Computed values

Al2Ga2Sc3N7 (space group R3m), uniaxially strained by -1.2% along [11-20] | DFT-HSE06 | mean transverse normal strain: 0.274 %
chalcopyrite CdSiP2, uniaxially strained by -0.8% along [110] | DFT-HSE06 | mean transverse normal strain: 0.236 %